Ca2MgAl in P4/mmm; DFT-r2SCAN; energy above hull 51 meV/atom; cohesive energy 2.52 eV/atom; states at Fermi level 0.58 per eV per atom; unenhanced Sommerfeld coefficient 5.48 mJ/(mol K²); density 1.93 g/cm³
NbMn8Co3 in P3m1; PBEsol+DMFT; electronic heat capacity coefficient γ 96.36 mJ/(mol K²)
cubic Rh4InBi12 in Im-3; r2SCAN+rVV10; energy above hull 15 meV/atom; cohesive energy 3.49 eV/atom; states at Fermi level 0.34 per eV per atom; unenhanced Sommerfeld coefficient 13.8 mJ/(mol K²); density 11.04 g/cm³; formation energy with spin-orbit coupling -0.114 eV/atom
rhombohedral Ag6RhF12 in R-3; DFT-r2SCAN; energy above hull 0.0 meV/atom; cohesive energy 3.16 eV/atom; states at Fermi level 0.30 per eV per atom; unenhanced Sommerfeld coefficient 13.7 mJ/(mol K²); density 5.88 g/cm³